Calculated properties

We ran r2SCAN+rVV10 on C10H3Cl6NO [P21, #4] and found that its minimum H–O interatomic distance is 0.97 Å, its minimum C–H interatomic distance is 1.08 Å, its minimum C–O interatomic distance is 1.34 Å, its nearest-neighbour C–C distance is 1.37 Å, its minimum C–N interatomic distance is 1.38 Å and its minimum C–Cl interatomic distance is 1.69 Å.

We ran r²SCAN on Sn5Bi [P6/mmm, #191] and found that its C_abs/V of a small sphere in water (400–700 nm) is 4.9 μm²/μm³ and its C_abs/V of a small sphere in water (700–1350 nm) is 1.4 μm²/μm³.